First-principles data

compound, symmetry, method, result
La4CoCu, P21/m, r²SCAN, volume per atom 28.7 Å³/atom
Nb2Ge3, I4/mmm, r2SCAN+SOC, electronic DOS in a window of about ±0.2 eV centered on the Fermi energy 0.464 states/eV per atom
Ba4InSr3, "P4/mmm, #123", r²SCAN, minimum barium–indium bond distance d_min 3.65 Å; smallest barium–barium separation d_min 4.19 Å; smallest strontium–strontium separation d_min 4.22 Å
Na2SiTe4Zn, "I-42m, #121", r2SCAN+rVV10, modulus of rigidity 11 GPa; Young's modulus of elasticity 29 GPa